First-principles data

At the r²SCAN level, Sn on Ga's site next to Te on As's site in zinc-blende GaAs (F-43m) shows a (2+/0) charge transition level above the VBM of 0.93 eV.

At the DD-RSH-CAM level, antisite Sb on the Te sublattice (Sb_Te) in antimony tritelluride (C2/m) (atomic position 4i: 0.43, 0, 0.14) (remark: further charges may be stable) shows a (+/-) charge transition level above the VBM of 0.35 eV and a (+/-) charge transition level below the CBM of 0.04 eV.

At the HSE06 level, a missing O atom (V_O) in C9H7NO4Zn (C2/c) (8f site, fractional coordinates 0.06, 0.1, 0.57) shows a (2+/+) charge transition level above the VBM of 0.69 eV, a (2+/+) charge transition level below the CBM of 4.00 eV, a (+/0) charge transition level above the VBM of 2.08 eV, a (+/0) charge transition level below the CBM of 2.62 eV, a (0/-) charge transition level above the VBM of 4.45 eV and a (0/-) charge transition level below the CBM of 0.25 eV.

According to DD-RSH-CAM, S vacancy in hexagonal Ga2S3 (P61) (site 6a at 0.0 0.35 0.87) (remark: further charges may be stable) has a (2+/0) charge transition level above the VBM of 1.39 eV and a (2+/0) charge transition level below the CBM of 2.11 eV.